Crystal  Space group  System  Theory  Remark  Result  expt.
AgCl8K2Np  P2/m, #10  -  r2SCAN+rVV10 shifted to the HSE06 gap  -  computed absorption edge offset above E_g 0.18 eV; threshold energy for direct absorption of 10 per micrometer 1.55 eV; direct absorption coefficient at 589 nm 1.9 per μm; photovoltaic efficiency limit of a 0.5 μm film from direct optical transitions 24.9 %  -
Ni8RhPt2  C2/m  -  r2SCAN meta-GGA  -  net magnetic moment μ 0.74 Bohr magnetons per atom  -
Pt5CdAs  P4/mmm  -  r2SCAN meta-GGA  -  average Bader charge of Pt -0.25 e; average Bader charge of Cd 0.79 e; average Bader charge of As 0.47 e  -
fluorite-type N2U  -  -  r2SCAN with spin–orbit coupling  The undoped crystal's own electrons and holes change the coefficient by 10 μV/K or more up to 10¹⁸ per cm³ at 600 K and up to 10²⁰ at 900 K, and the second set's often at heavier doping and lower temperature too. Those values hang on the gap, and on giving electrons and holes the same relaxation time. r2SCAN usually makes a gap too narrow. HSE06 gives these bands a gap of 1.35 eV  thermopower S (undoped, T = 600 K) 106 μV K⁻¹; thermopower S (undoped, T = 900 K) 141 μV K⁻¹  -
CdMgPd3Si  R3m, #160  uniaxially strained by +1.6% along [1-100]  MACE-MPA-0 (machine-learned potential)  without LO-TO splitting  highest Γ-point phonon frequency 327 1/cm  -
Ca2Hf7O16  R-3, #148  hafnium monovacancy, on the 18f position with (x, y, z) = (0.0, 0.37, 0.89)  r2SCAN with HSE06 band edges  -  E(0/+1) - E_VBM 0.96 eV; E_CBM - E(0/+1) 5.02 eV; E(−4/−3) - E_VBM 2.35 eV; E_CBM - E(−4/−3) 3.63 eV  -
AgNbO4Rb2  I-4, #82  -  r2SCAN meta-GGA  -  heat of formation -2.00 eV per atom  -
Ba2F8Nb  Cm, #8  -  r2SCAN meta-GGA  -  V/N 15.4 Å^3/atom  -
TaNi5  Cmmm  -  MACE-MPA-0 (machine-learned potential)  without LO-TO splitting  highest Γ-point phonon frequency 248 1/cm  -
RhSb2  P21/c, #14  antimony-site nitrogen, Wyckoff 4e, fractional coordinates (0.16, 0.14, 0.83), defect formation energy minimized over allowed chemical potentials  r2SCAN with HSE06 band edges  -  formation energy with the Fermi level at midgap 4.36 eV  -
Ag2S3SeSiSr  P1, #1  -  r2SCAN meta-GGA  signs depend on the cell's orientation  lattice-mediated part of the Pockels coefficient r22 1.69 pm/V; lattice-mediated part of the Pockels coefficient r11 1.16 pm/V; lattice-mediated part of the Pockels coefficient r53 -1.74 pm/V; lattice-mediated part of the Pockels coefficient r32 -1.53 pm/V; lattice-mediated part of the Pockels coefficient r43 -1.32 pm/V; lattice-mediated part of the Pockels coefficient r21 -1.24 pm/V  -
EuF7Rb3  Cm, #8  -  r2SCAN meta-GGA  -  magnetization 0.25 T  -
CaO  -  -  revTPSS  -  heat of formation -3.01 eV per atom  formation enthalpy -635.09 kJ/mol (lime, 298 K, calorimetry)
FeZn5  Cmmm, #65  -  r2SCAN meta-GGA  -  electric field gradient V_zz at Fe -0.18 ×10²¹ V/m²; Fe quadrupolar asymmetry parameter η_Q 0.87  -
YAG (Y3Al5O12)  Ia-3d  O vacancy  DD-RSH-CAM  further charges may be stable  PL band width W(300 K) for hole capture by the +1 state 0.89 eV  -
Cd3Mg2SeTe4  R3m, #160  -  PET-MAD-S 1.6 (machine-learned potential)  -  minimum optical phonon frequency ω_min at the Γ point (imaginary modes negative) 20.77 1/cm  -
MnFe5Ni6  Cmmm  -  r2SCAN meta-GGA  -  net magnetic moment μ 1.84 Bohr magnetons per atom  -
CaGeSi  R-3m, #166  -  r2SCAN meta-GGA  -  reflectance at 450 nm 50 %; reflectance at 550 nm 45 %; reflectance at 633 nm 42 %; reflectance at 650 nm 42 %  -
C6Cs2FeN6Ni  Fm-3m, #225  -  r2SCAN and HSE06  -  low-frequency dielectric constant 6.8  -
δ-O3W  -  tungsten-site tantalum, 2i site at (0.25, 0.53, 0.72)  r2SCAN with HSE06 band edges  -  number of unpaired electrons per defect of charge +2 1; number of unpaired electrons per defect of charge +1 0.00; number of unpaired electrons per defect of charge -1 0.00  -
Ca6SSe5  C2/m, #12  -  r2SCAN+rVV10  -  root-mean-square displacement of calcium atoms along a at 298 K 0.094 Å; √⟨u_b²⟩ of Ca at 298 K 0.094 Å; rms thermal displacement of Ca atoms parallel to c at 298 K 0.094 Å; root-mean-square displacement of selenium atoms along a at 298 K 0.088 Å; √⟨u_b²⟩ of Se at 298 K 0.088 Å; rms thermal displacement of Se atoms parallel to c at 298 K 0.088 Å  -
CuO14S2Te2Yb2  P-1, #2  -  r2SCAN+U  -  per-atom electron population of the occupied Yb(5d) states 1.2; mean energy of the filled ytterbium 5d states measured from the valence band edge -3.82 eV; per-atom electron population of the occupied Yb(4f) states 13; mean energy of the filled ytterbium 4f states measured from the valence band edge -1.44 eV; per-atom electron population of the occupied Cu(3d) states 9.2; mean energy of the filled copper 3d states measured from the valence band edge -3.02 eV  -
Mn2Ni  Pnma  -  r2SCAN meta-GGA  -  V/N 12.9 Å^3/atom  -
AuBiCa2  P4/mmm, #123  -  r2SCAN+rVV10  -  ħω_p (intraband, unscreened) 6.18 eV; minimum principal-axis bare plasma energy ħω_p,min 3.33 eV; position of the lowest plasmon resonance 11.57 eV; negative of the ratio of the real to the imaginary part of the permittivity at 633 nm 0.12; percentage of solar radiation absorbed by an opaque slab 31 %; daylight transmittance of a 10 nm film 37 %  -